Calculated properties

When amorphous In82Zn12W6 oxide is calculated with r2SCAN+rVV10 (remark: a learned potential made the glass), the vibrational entropy at 300 K is 2.73 k_B per atom and the energy of zero-point motion is 60.7 meV/atom.

We ran r2SCAN+rVV10 on amorphous Zn-Sn-O (cation ratio Zn:Sn = 71:29) (remark: a learned potential made the glass) and found that its vibrational entropy at 300 K is 2.67 k_B per atom and its energy of zero-point motion is 61.3 meV/atom.